Computed values

Mg-Ag-Zn compound MgAg<sub>3</sub>Zn (C2/c, no. 15) | r2SCAN | ΔE<sub>hull</sub> 17 meV per atom | cohesive energy 2.46 eV per atom | density of states at the Fermi level 0.26 per eV per atom | band-structure Sommerfeld coefficient γ<sub>band</sub> 3.05 mJ/(mol K²) | theoretical density 8.20 g/cm3
barium silver bismuth oxide Ba<sub>3</sub>AgBi<sub>2</sub>O<sub>9</sub> (P-3m1, no. 164) | r2SCAN | ΔE<sub>hull</sub> 25 meV per atom | cohesive energy 4.38 eV per atom | density of states at the Fermi level 0.26 per eV per atom | band-structure Sommerfeld coefficient γ<sub>band</sub> 9.3 mJ/(mol K²) | theoretical density 7.73 g/cm3 | formation energy with SOC -1.716 eV per atom
Ti4IrIn (C2/m) | r2SCAN | ΔE<sub>hull</sub> 66 meV per atom | cohesive energy 5.15 eV per atom | density of states at the Fermi level 0.61 per eV per atom | band-structure Sommerfeld coefficient γ<sub>band</sub> 8.58 mJ/(mol K²) | theoretical density 8.23 g/cm3 | formation energy with SOC -0.439 eV per atom
AgCuGeF<sub>6</sub> (P-31c, no. 163) | r2SCAN | ΔE<sub>hull</sub> 99 meV per atom | cohesive energy 3.75 eV per atom | density of states at the Fermi level 0.10 per eV per atom | band-structure Sommerfeld coefficient γ<sub>band</sub> 2.07 mJ/(mol K²) | theoretical density 4.77 g/cm3